Calculated properties

La4N3 [Pm-3m] was studied in DFT (PBEsol), where its calculated Eg equals 0.00 eV.
RuNbSi [F-43m] (at the lattice parameters of VRuSi) was studied in DFT (r2SCAN) (remark: doubtful), where its bulk resistivity at room temperature equals 60.6 μΩ·cm.
CsCl-type CaPd [Pm-3m] was studied in DFT (r2SCAN), where its magnetic moment equals 0.00 μB per atom.
MoNa4O5 [C2/c] was studied in DFT (PBE), where its magnetic moment equals 0.00 μB per atom.